DFT results

According to PBEsol, orthorhombic Cs2Au3Se4 (space group Fmmm) has a volume of the conventional unit cell of 1089 Å³, a number of formula units Z of 4 and a volume per atom of 30.26 Å³.